tetragonal Ge4La2Rh3Sn (space group P-4m2, no. 115); r2SCAN meta-GGA; energy above hull: 81 meV/atom; cohesive energy: 5.09 eV/atom; states at Fermi level: 0.40 per eV per atom; unenhanced Sommerfeld coefficient: 9.5 mJ/(mol K²); density: 8.38 g/cm³; formation energy with spin-orbit coupling: -0.788 eV/atom
tetragonal In2Mg2Ni (space group I41/amd, no. 141); r2SCAN meta-GGA; energy above hull: 63 meV/atom; cohesive energy: 2.70 eV/atom; states at Fermi level: 0.44 per eV per atom; unenhanced Sommerfeld coefficient: 5.25 mJ/(mol K²); density: 5.49 g/cm³
tetragonal GeNiZn (space group I4/mmm, no. 139); r2SCAN meta-GGA; energy above hull: 32 meV/atom; cohesive energy: 3.51 eV/atom; states at Fermi level: 0.38 per eV per atom; unenhanced Sommerfeld coefficient: 2.67 mJ/(mol K²); density: 7.43 g/cm³
orthorhombic CrGeTe4 (space group Imma, no. 74); r2SCAN+rVV10; energy above hull: 106 meV/atom; cohesive energy: 3.12 eV/atom; states at Fermi level: 0.55 per eV per atom; unenhanced Sommerfeld coefficient: 7.74 mJ/(mol K²); density: 6.34 g/cm³; formation energy with spin-orbit coupling: -0.153 eV/atom
cubic FeScZn4 (space group F-43m, no. 216); r2SCAN meta-GGA; energy above hull: 102 meV/atom; cohesive energy: 2.59 eV/atom; states at Fermi level: 0.42 per eV per atom; unenhanced Sommerfeld coefficient: 5.94 mJ/(mol K²); density: 6.80 g/cm³
monoclinic P3W2 (space group C2/m, no. 12); r2SCAN meta-GGA; energy above hull: 24 meV/atom; cohesive energy: 5.62 eV/atom; states at Fermi level: 0.30 per eV per atom; unenhanced Sommerfeld coefficient: 3.55 mJ/(mol K²); density: 9.83 g/cm³; formation energy with spin-orbit coupling: -0.377 eV/atom
monoclinic BiGeTe2Y4 (space group P2/m, no. 10); r2SCAN+rVV10; energy above hull: 17 meV/atom; cohesive energy: 5.04 eV/atom; states at Fermi level: 0.26 per eV per atom; unenhanced Sommerfeld coefficient: 4.96 mJ/(mol K²); density: 6.43 g/cm³; formation energy with spin-orbit coupling: -1.403 eV/atom
monoclinic Pb2S8U3 (space group C2/m, no. 12); r2SCAN+rVV10; energy above hull: 104 meV/atom; cohesive energy: 5.12 eV/atom; states at Fermi level: 0.34 per eV per atom; unenhanced Sommerfeld coefficient: 10.5 mJ/(mol K²); density: 6.21 g/cm³; formation energy with spin-orbit coupling: -1.324 eV/atom
LaCoIrSn2 (space group P4/nmm); r2SCAN meta-GGA; energy above hull: 148 meV/atom; cohesive energy: 4.94 eV/atom; states at Fermi level: 0.51 per eV per atom; unenhanced Sommerfeld coefficient: 6.05 mJ/(mol K²); density: 9.90 g/cm³; formation energy with spin-orbit coupling: -0.467 eV/atom
tetragonal Cr2MnPt9 (space group P4/mmm, no. 123); r2SCAN meta-GGA; energy above hull: 0.0 meV/atom; cohesive energy: 5.51 eV/atom; states at Fermi level: 0.95 per eV per atom; unenhanced Sommerfeld coefficient: 26.9 mJ/(mol K²); density: 17.81 g/cm³; formation energy with spin-orbit coupling: -0.378 eV/atom
orthorhombic Cu2NiS3 (space group Imm2, no. 44); r2SCAN meta-GGA; energy above hull: 22 meV/atom; cohesive energy: 3.89 eV/atom; states at Fermi level: 0.69 per eV per atom; unenhanced Sommerfeld coefficient: 9.78 mJ/(mol K²); density: 4.61 g/cm³
rhombohedral Ag2Au9Ca (space group R-3m, no. 166); r2SCAN meta-GGA; energy above hull: 52 meV/atom; cohesive energy: 3.42 eV/atom; states at Fermi level: 0.28 per eV per atom; unenhanced Sommerfeld coefficient: 8.0 mJ/(mol K²); density: 14.18 g/cm³; formation energy with spin-orbit coupling: -0.211 eV/atom
tetragonal CoIn3Pt12 (space group P4/mmm, no. 123); r2SCAN meta-GGA; energy above hull: 8 meV/atom; cohesive energy: 5.36 eV/atom; states at Fermi level: 0.79 per eV per atom; unenhanced Sommerfeld coefficient: 29.8 mJ/(mol K²); density: 18.08 g/cm³; formation energy with spin-orbit coupling: -0.319 eV/atom
hexagonal Ba3FeO9Ru2 (space group P63mc, no. 186); r2SCAN+U; energy above hull: 7 meV/atom; states at Fermi level: 0.17 per eV per atom; unenhanced Sommerfeld coefficient: 5.9 mJ/(mol K²); density: 6.73 g/cm³
orthorhombic PdSe2Tl2 (space group Pbam, no. 55); r2SCAN+rVV10; energy above hull: 0.0 meV/atom; cohesive energy: 3.34 eV/atom; states at Fermi level: 0.08 per eV per atom; unenhanced Sommerfeld coefficient: 0.95 mJ/(mol K²); density: 8.82 g/cm³; formation energy with spin-orbit coupling: -0.386 eV/atom
monoclinic SSbSc3 (space group C2/c, no. 15); r2SCAN meta-GGA; energy above hull: 117 meV/atom; cohesive energy: 4.79 eV/atom; states at Fermi level: 0.72 per eV per atom; unenhanced Sommerfeld coefficient: 8.50 mJ/(mol K²); density: 4.39 g/cm³; formation energy with spin-orbit coupling: -1.271 eV/atom
tetragonal AuCo2Hf5 (space group I4/mcm, no. 140); r2SCAN meta-GGA; energy above hull: 91 meV/atom; cohesive energy: 5.87 eV/atom; states at Fermi level: 0.83 per eV per atom; unenhanced Sommerfeld coefficient: 15.60 mJ/(mol K²); density: 13.69 g/cm³; formation energy with spin-orbit coupling: -0.310 eV/atom
Cm2CCl2 (space group P-3m1); r2SCAN+rVV10; energy above hull: 34 meV/atom; cohesive energy: 5.34 eV/atom; states at Fermi level: 0.05 per eV per atom; unenhanced Sommerfeld coefficient: 0.14 ×10⁻⁴ k_B/K per atom; density: 8.34 g/cm³; net moment: 14 μB per formula unit
monoclinic FeSbTe (space group P21/c, no. 14); r2SCAN meta-GGA; energy above hull: 82 meV/atom; cohesive energy: 3.17 eV/atom; states at Fermi level: 0.13 per eV per atom; unenhanced Sommerfeld coefficient: 0.93 mJ/(mol K²); density: 7.91 g/cm³; formation energy with spin-orbit coupling: -0.002 eV/atom; vs experiment: density 7.97 g/cm³ (arsenopyrite type, 298 K, X-ray density)
RuPtAs6 (space group C2/m); r2SCAN meta-GGA; energy above hull: 0.0 meV/atom; cohesive energy: 4.06 eV/atom; states at Fermi level: 0.005 per eV per atom; unenhanced Sommerfeld coefficient: 0.088 mJ/(mol K²); density: 7.94 g/cm³; formation energy with spin-orbit coupling: -0.410 eV/atom
orthorhombic In2LaSb2 (space group Cmcm, no. 63); r2SCAN+rVV10; energy above hull: 72 meV/atom; cohesive energy: 3.64 eV/atom; states at Fermi level: 0.28 per eV per atom; unenhanced Sommerfeld coefficient: 3.30 mJ/(mol K²); density: 6.99 g/cm³; formation energy with spin-orbit coupling: -0.619 eV/atom
orthorhombic Fe6V5Zn (space group Immm, no. 71); r2SCAN meta-GGA; energy above hull: 83 meV/atom; cohesive energy: 4.44 eV/atom; states at Fermi level: 0.88 per eV per atom; unenhanced Sommerfeld coefficient: 25.0 mJ/(mol K²); density: 7.15 g/cm³
Zr3In2Al (space group P4/mmm); r2SCAN meta-GGA; energy above hull: 18 meV/atom; cohesive energy: 4.70 eV/atom; states at Fermi level: 0.61 per eV per atom; unenhanced Sommerfeld coefficient: 8.64 mJ/(mol K²); density: 6.98 g/cm³
tetragonal Ga2Sc3 (space group I4/mcm, no. 140); r2SCAN meta-GGA; energy above hull: 0.0 meV/atom; cohesive energy: 4.20 eV/atom; states at Fermi level: 0.33 per eV per atom; unenhanced Sommerfeld coefficient: 3.85 mJ/(mol K²); density: 4.48 g/cm³